[r2SCAN meta-GGA] Hf3CoGe3 [C2/m]: resistivity times mean free path along worst axis = 42.0 ×10⁻¹⁶ Ω m²
[r2SCAN meta-GGA] Al₄CN₃V₈ [P-3m1, #164]: resistivity times mean free path along worst axis = 102 ×10⁻¹⁶ Ω m²
[r2SCAN meta-GGA] Hf2CuIn [P4/mmm]: resistivity times mean free path along worst axis = 26.5 ×10⁻¹⁶ Ω m²
[r2SCAN meta-GGA] CaZnSn [P63mc]: resistivity times mean free path along worst axis = 163 ×10⁻¹⁶ Ω m²
[r2SCAN meta-GGA] Co₃Pt₂Rh₃ [Pmmm, #47]: resistivity times mean free path along worst axis = 8.77 ×10⁻¹⁶ Ω m², spin polarisation of current = 13 %
[r2SCAN meta-GGA] IrSi₂V₂ [P4/mbm, #127]: resistivity times mean free path along worst axis = 47.9 ×10⁻¹⁶ Ω m²
[r2SCAN meta-GGA] Ru₃Ti₄Zn [Pmmm, #47]: resistivity times mean free path along worst axis = 29.0 ×10⁻¹⁶ Ω m²
[r2SCAN+rVV10] Hf₃In₂Se₆ [C2/m, #12]: resistivity times mean free path along worst axis = 235 ×10⁻¹⁶ Ω m²